r2SCAN predicts that the yttrium chromium germanide Y6CrGe (space group C2/m) has a density ρ of 4.68 g cm⁻³, a formation energy ΔEcp relative to the most competing phases of 73 meV atom⁻¹, an E_coh per atom of 4.25 eV per atom and a Fermi-level density of states of 0.81 per eV per atom.
a learned potential predicts that amorphous silicon yttrium aluminum oxide (Si0.42Y0.35Al0.23O1.71) has a density ρ of 3.505 g cm⁻³, a number density of 74.782 atoms/nm³ and an average coordination number of the cations of 4.974.
r2SCAN gives amorphous Fe69Co15Ta10Zr6 (remark: a learned potential made the glass) a density ρ of 9.05 g cm⁻³.
r2SCAN predicts that W3Ta2NbPt6 intermetallic (space group C2/m) has a density ρ of 19.15 g cm⁻³, a nearest-neighbor distance averaged over all atoms of 2.762 Å, a unit-cell edge length a of 7.821 Å, a b of 8.226 Å, a c lattice constant of 6.185 Å and an angle β between the conventional lattice vectors a and c of 108.4 degrees.
r2SCAN gives Ge1 O6 Ru2 (space group P21/c) a density ρ of 6.76 g cm⁻³, a formation energy ΔEcp relative to the most competing phases of 7 meV atom⁻¹, an E_coh per atom of 5.12 eV per atom and a Fermi-level density of states of 0.22 per eV per atom.
r²SCAN+rVV10 predicts that Y4Ni3Bi8 intermetallic (space group P-42m) has a density ρ of 9.74 g cm⁻³, a formation energy ΔEcp relative to the most competing phases of 31 meV atom⁻¹, an E_coh per atom of 4.08 eV per atom and a Fermi-level density of states of 0.43 per eV per atom.
r2SCAN predicts that the yttrium zirconium nitride Y4ZrN5 (space group I4/m) has a density ρ of 6.13 g cm⁻³, a formation energy ΔEcp relative to the most competing phases of 9 meV atom⁻¹, an E_coh per atom of 6.58 eV per atom and a Fermi-level density of states of 0.15 per eV per atom.
r2SCAN gives La2NiSn6 intermetallic (space group Amm2) a density ρ of 7.24 g cm⁻³, a formation energy ΔEcp relative to the most competing phases of -1 meV atom⁻¹, an E_coh per atom of 4.11 eV per atom and a Fermi-level density of states of 0.29 per eV per atom.
r2SCAN gives Ga4 In2 P1 Sb5 (space group Cm) a density ρ of 5.420 g cm⁻³, a nearest-neighbor distance averaged over all atoms of 2.591 Å, a unit-cell edge length a of 22.65 Å, a b of 4.361 Å, a c lattice constant of 7.555 Å and an angle β between the conventional lattice vectors a and c of 109.5 degrees.
r²SCAN+rVV10 predicts that S3 Sc4 Se1 (space group Cmmm) has a density ρ of 4.05 g cm⁻³, a formation energy ΔEcp relative to the most competing phases of 32 meV atom⁻¹, an E_coh per atom of 5.68 eV per atom and a Fermi-level density of states of 0.46 per eV per atom.
r2SCAN predicts that FeSi-type CrSi (biaxially strained by +3% in the (110) plane) has a density ρ of 5.397 g cm⁻³, a nearest-neighbor distance averaged over all atoms of 2.312 Å, a minimum first-shell distance around Cr of 2.289 Å, a d_max from Cr to its first coordination shell of 2.893 Å and a strain perpendicular to the (110) plane of -1.876 %. When unstrained CrSi (P213) is measured, the density is 5.43 g/cm³ (pycnometry).
r2SCAN predicts that cubic perovskite TlMgF3 has a density ρ of 6.98 g cm⁻³, a formation energy ΔEcp relative to the most competing phases of -1 meV atom⁻¹ and an E_coh per atom of 4.36 eV per atom.
r2SCAN predicts that As1 Bi1 O1 (space group P21/m) has a density ρ of 8.09 g cm⁻³, a formation energy ΔEcp relative to the most competing phases of 182 meV atom⁻¹, an E_coh per atom of 3.24 eV per atom and a Fermi-level density of states of 0.07 per eV per atom.
r2SCAN gives NiBe7Zn4 intermetallic (space group R-3m) a density ρ of 5.33 g cm⁻³, a formation energy ΔEcp relative to the most competing phases of 32 meV atom⁻¹, an E_coh per atom of 3.19 eV per atom and a Fermi-level density of states of 0.15 per eV per atom.
r2SCAN predicts that perovskite CaSnO3 has a density ρ of 5.55 g cm⁻³, a formation energy ΔEcp relative to the most competing phases of -24 meV atom⁻¹ and an E_coh per atom of 5.27 eV per atom. When it is measured, the density is 5.572 g/cm³ (perovskite type, X-ray cell volume).
r²SCAN+rVV10 predicts that amorphous Si19.6Y12Al8.4O40.8N19.2 (remark: a learned potential made the glass) has a density ρ of 3.66 g cm⁻³.